- Ge5Si2 (space group R3m), neutral Ge vacancy (site 3 of 10), 42-atom cell: DFT-LDA calculated energy separation between the highest filled and lowest empty states 0.000 eV
- FeGaRuO$_6$ (space group P$\bar{3}$1c, trigonal), T = 600 K: r²SCAN+U cubic anharmonic force as a percentage of the harmonic force at classical thermal displacements 22, four-phonon percentage of the total scattering rate of heat-carrying phonons 9, wave-like tunneling share of κ$_L$ in percent 21
- SnO$_2$–ZrO$_2$ glass (80 mol% SnO$_2$, 20 mol% ZrO$_2$): r²SCAN with HSE06's shift (remark: a learned potential made the glass) calculated Tauc bandgap E$_g$ 2.873 eV, index of refraction at 633 nm 2.080
- ordered Cd$_{0.5}$Hg$_{0.5}$S$_{0.5}$Te$_{0.5}$ (space group Pmm2, orthorhombic), (001) in-plane biaxial strain of +1.6%, no out-of-plane cell relaxation: r²SCAN avg. NN distance r$_{NN}$ 2.699 Å, shortest Cd–neighbor distance in the first coordination shell 2.598 Å, d$_{max}$ from Cd to its first coordination shell 2.843 Å
- tetragonal PtS, Pr substituting for Pt (PrPt): r²SCAN with HSE06 band edges (remark: further charges may be stable; 4f levels left out) ε(+/0) − E$_v$ 1.63 eV, E$_c$ − ε(+/0) 0.02 eV
- alpha-Al$_2$O$_3$ (space group R$\bar{3}$c, rhombohedral), Cl-Zr pair (ClO–ZrAl): r²SCAN association energy for Cl$_\text{O}^{+}$ + Zr$_\text{Al}^{+}$ ⇌ (Cl$_\text{O}$–Zr$_\text{Al}$)$^{2+}$ (positive means attraction) -0.32 eV, association energy for Cl$_\text{O}^{+}$ + Zr$_\text{Al}^{0}$ ⇌ (Cl$_\text{O}$–Zr$_\text{Al}$)$^{+}$ (positive means attraction) 0.37 eV, association energy for Cl$_\text{O}^{+}$ + Zr$_\text{Al}^{-}$ ⇌ (Cl$_\text{O}$–Zr$_\text{Al}$)$^{0}$ (positive means attraction) 1.10 eV
- C3H4N6O2 (space group P21/c): r²SCAN+rVV10 energy above the hull (EAH) 554 meV per atom, E$_{coh}$ per atom 4.38 eV per atom, density 1.81 g/cc
- SrAl$_2$Se$_4$ (space group P4/nbm, tetragonal): HSE calculated VBM–CBM gap 3.68 eV